DFT results

r2SCAN gives Gd7Pt2Te2 in Imm2, no. 44 an E_form of -1.09 eV atom⁻¹.
r2SCAN predicts that Ga8Al in I4/mmm, no. 139 has a nearest-neighbour Al–Al distance of 2.76 Å and a nearest-neighbour Ga–Ga distance of 2.76 Å.